Computed values

[r2SCAN with spin–orbit coupling] cubic perovskite strontium metasilicate, p-type transport: Seebeck coefficient at 300 K (doping 1e+18 per cm³) = 687 μV/K, Seebeck coefficient at 300 K (doping 1e+19 per cm³) = 490 μV/K, Seebeck coefficient at 300 K (doping 1e+20 per cm³) = 296 μV/K, Seebeck coefficient at 300 K (doping 1e+21 per cm³) = 129 μV/K
[r2SCAN+SOC] IrSr2Ge (010) surface in #38, film thickness 11.8 Å (remark: doubtful: it includes the strain energy of another functional's geometry): surface energy = 0.86 J/m²